At the r²SCAN+U level, Ba2NiMnClF7 (P21/m) shows a number of 5p electrons per barium atom in filled states of 6.0, a centre of gravity of the occupied Ba 5p states with respect to the top of the valence band of -11.21 eV, a number of 3d electrons per nickel atom in filled states of 8.2, a centre of gravity of the occupied Ni 3d states with respect to the top of the valence band of -3.00 eV, a number of 3d electrons per manganese atom in filled states of 5.2 and a centre of gravity of the occupied Mn 3d states with respect to the top of the valence band of -1.98 eV. At the r²SCAN+rVV10 level, Ba₂SbAt (R3̄m) shows a number of 5p electrons per barium atom in filled states of 6.0, a centre of gravity of the occupied Ba 5p states with respect to the top of the valence band of -13.23 eV, a number of 5s electrons per antimony atom in filled states of 1.8, a centre of gravity of the occupied Sb 5s states with respect to the top of the valence band of -7.22 eV, a number of 5p electrons per antimony atom in filled states of 5.0 and a centre of gravity of the occupied Sb 5p states with respect to the top of the valence band of -0.38 eV. According to r²SCAN, SrYbZn2O2S2 (P3m1) has a number of 2p electrons per oxygen atom in filled states of 5.2, a normalized first moment of the occupied O 2p projected density of states about EF of -5.22 eV, a number of 3p electrons per sulfur atom in filled states of 5.1 and a normalized first moment of the occupied S 3p projected density of states about EF of -5.68 eV. According to r²SCAN, Rh₂Sc₂O₇ (Fd3̄m) has a number of 3d electrons per scandium atom in filled states of 1.1, a normalized first moment of the occupied Sc 3d projected density of states about EF of -3.77 eV, a number of 4d electrons per rhodium atom in filled states of 6.9, a normalized first moment of the occupied Rh 4d projected density of states about EF of -3.20 eV, a number of 2p electrons per oxygen atom in filled states of 4.9 and a normalized first moment of the occupied O 2p projected density of states about EF of -3.76 eV. At the r²SCAN level, GaBe₄Co (F4̄3m) shows a number of 3d electrons per cobalt atom in filled states of 7.9, a centre of gravity of the occupied Co 3d states with respect to the top of the valence band of -1.90 eV, a number of 4s electrons per gallium atom in filled states of 0.6, a centre of gravity of the occupied Ga 4s states with respect to the top of the valence band of -8.53 eV, a number of 4p electrons per gallium atom in filled states of 1.9 and a centre of gravity of the occupied Ga 4p states with respect to the top of the valence band of -5.13 eV. At the r²SCAN level, α-copper(II) orthovanadate shows a number of 3d electrons per copper atom in filled states of 9.2, a centre of gravity of the occupied Cu 3d states with respect to the top of the valence band of -2.23 eV, a number of 3d electrons per vanadium atom in filled states of 3.0, a centre of gravity of the occupied V 3d states with respect to the top of the valence band of -4.03 eV, a number of 2p electrons per oxygen atom in filled states of 4.9 and a centre of gravity of the occupied O 2p states with respect to the top of the valence band of -3.49 eV. According to r²SCAN, InPt₂La₂ (P4/mbm) has a number of 5d electrons per lanthanum atom in filled states of 2.1, a normalized first moment of the occupied La 5d projected density of states about EF of -2.80 eV, a number of 4f electrons per lanthanum atom in filled states of 0.2, a normalized first moment of the occupied La 4f projected density of states about EF of -2.25 eV, a number of 5d electrons per platinum atom in filled states of 9.0 and a normalized first moment of the occupied Pt 5d projected density of states about EF of -3.26 eV. At the r²SCAN level, Sn6SiO8 (F-43m) shows a number of 2p electrons per oxygen atom in filled states of 5.0 and a centre of gravity of the occupied O 2p states with respect to the top of the valence band of -4.22 eV.